r²SCAN+rVV10 run on rhombohedral bismuth triselenide (R-3m, #166) finished: S11 + S12 at 0 K = 11.3 1/TPa, S13 at 0 K = -6.20 1/TPa, S33 at 0 K = 35.6 1/TPa